Simulation summary

BeGeSb2 (space group I-42d, #122), at 600 K by r2SCAN+rVV10 -> frequency ω at which the normalized cumulative κ_L reaches 50% 45 1/cm, frequency ω at which the normalized cumulative κ_L reaches 90% 99 1/cm